DFT results

Calculations on tetragonal K<sub>2</sub>MgCl<sub>4</sub> (I4/mmm) with r2SCAN yield a unit cell volume of 380.4 Å³ and a number of atoms in the cell of 14.
Calculations on rhombohedral NiRh<sub>2</sub>PtAl<sub>4</sub> (R-3m) with r2SCAN yield a unit cell volume (hexagonal axes, Z = 3) of 316.8 Å³.
Calculations on orthorhombic Al<sub>3</sub>P<sub>2</sub>As (C222) with PET-MAD-S 1.6 (machine-learned potential) yield a unit cell volume (24 atoms) of 511.0 Å³.
Calculations on Y2AlSi (Pmc21) with r2SCAN yield a unit cell volume (Z = 2) of 187.6 Å³.
Calculations on kyanite-type Al<sub>2</sub>GeO<sub>5</sub> with r2SCAN yield a unit cell volume (32 atoms) of 309.8 Å³.
Calculations on orthorhombic NaTl<sub>2</sub>SnCl<sub>5</sub> (Cmc2<sub>1</sub>) with r2SCAN+rVV10 yield a unit cell volume (36 atoms) of 1033 Å³.
With r2SCAN, we obtain for orthorhombic MoNiGe (Imma) a unit cell volume (Z = 4) of 155.9 Å³ and a volume per atom of 12.99 Å³.
With r2SCAN+U, we obtain for monoclinic AgMoF<sub>8</sub> (P2<sub>1</sub>) a unit cell volume of 359.6 Å³, a number of atoms in the cell of 20 and a volume per atom of 17.98 Å³.
With HSE06, we obtain for monoclinic BaSrCa<sub>4</sub>P<sub>4</sub> (C2/m) a unit cell volume of 595.8 Å³ and a number of formula units Z of 2.
With LDA, we obtain for trigonal Fe<sub>5</sub>Ge (P-3m1) a unit cell volume of 64.46 Å³ and a number of atoms in the cell of 6.
With LDA, we obtain for V4CrNi (P4/mmm) a unit cell volume (6 atoms) of 71.16 Å³ and a volume per atom of 11.86 Å³.
Calculations on Na2BePbP2 (P3m1) with SevenNet-l3i5 (machine-learned potential) yield a unit cell volume of 132.5 Å³ and a number of formula units Z of 1.
Calculations on hexagonal Yb<sub>3</sub>AuHg<sub>2</sub>Cd<sub>3</sub> (P-62m) with r2SCAN yield a unit cell volume (Z = 1) of 216.7 Å³.
With r2SCAN, we obtain for Zn5Se2Te3 (I-4m2) a unit cell volume (20 atoms) of 522.8 Å³ and a volume per atom of 26.14 Å³.
With r2SCAN, we obtain for rhombohedral Hf<sub>6</sub>N (R-3) a unit cell volume (hexagonal axes) of 411.0 Å³ and a number of formula units Z of 3.
Calculations on orthorhombic Sc<sub>2</sub>HfO<sub>5</sub> (Cmcm) with r2SCAN yield a unit cell volume (Z = 4) of 428.8 Å³ and a volume per atom of 13.40 Å³.
With PBEsol, we obtain for cubic NbRhCuIn (F-43m) a unit cell volume of 248.3 Å³, a number of formula units Z of 4 and a volume per atom of 15.52 Å³.
Calculations on monoclinic MgRh<sub>2</sub>Te<sub>4</sub> (C2/m) with r2SCAN yield a unit cell volume of 366.0 Å³ and a number of atoms in the cell of 14.
Calculations on tetragonal TiZrC<sub>2</sub> (P4/mmm) with LDA yield a unit cell volume of 44.97 Å³ and a number of formula units Z of 1.
With BEEF-vdW, we obtain for MnP-type platinum silicide a unit cell volume (8 atoms) of 124.1 Å³.
With LDA, we obtain for rhombohedral In<sub>3</sub>ScO<sub>6</sub> (R-3) a unit cell volume (hexagonal axes) of 750.2 Å³ and a number of atoms in the cell of 60.
With HSE06, we obtain for orthorhombic HgZn<sub>3</sub>O<sub>4</sub> (Pmn2<sub>1</sub>) a unit cell volume of 210.4 Å³ and a number of formula units Z of 2.
With PBEsol, we obtain for GeMoCSn (Pmm2) a unit cell volume (Z = 1) of 75.19 Å³ and a volume per atom of 18.80 Å³.
With SG4, we obtain for tetragonal Ag<sub>4</sub>TeO<sub>5</sub> (I4/m) a unit cell volume of 268.3 Å³ and a number of formula units Z of 2.